Crystal  Symmetry  Case  Theory  Result
Mg3Nb2O8  #64  (010) slab, terminated by a half layer of MgO2 over 2 O  r²SCAN  surface formation energy 1.43 J m⁻²
C13H9N3O6S2  #2  -  r2SCAN+rVV10  heat of formation -0.04 eV per atom
Fr2BeH4  #62  -  r2SCAN shifted to the HSE06 gap  direct absorption edge (α = 1 μm⁻¹) 5.12 eV; calculated absorption onset energy minus bandgap 0.06 eV; direct absorption edge (α = 10 μm⁻¹) 5.36 eV; direct optical absorption coefficient α at λ = 589 nm 0.00 per μm; maximum theoretical PV efficiency for a 0.5-micrometer-thick absorber (direct absorption only) 0.0 %
Ca3PbH2  #63  -  r²SCAN  energy offset between the first and second valence bands 0.14 eV
Ti4ZnN2  #63  -  r²SCAN  rigidity modulus 124 GPa; elastic modulus 307 GPa
ordered Cs0.25Rb0.5K0.25H  #123  -  LDA  volume per atom 24.8 Å³/atom
diarsenic trioxide (As2O3)  #4  at T = 300 K  r2SCAN+rVV10  cubic anharmonic force as a percentage of the harmonic force at classical thermal displacements 15; Γ_4ph as a percentage of Γ_total for heat-carrying phonons 33; tunnelling contribution as a percentage of thermal conductivity 19
LaMg2GeN  #63  -  r²SCAN  zz component of the La electric-field-gradient tensor in its principal axis system -11.0 ×10²¹ V/m²; asymmetry parameter of the electric field gradient at La 0.82; La quadrupolar coupling magnitude 54.9 MHz; highest nuclear quadrupole resonance frequency of lanthanum 10.9 MHz; zz component of the Mg electric-field-gradient tensor in its principal axis system -2.03 ×10²¹ V/m²; asymmetry parameter of the electric field gradient at Mg 0.19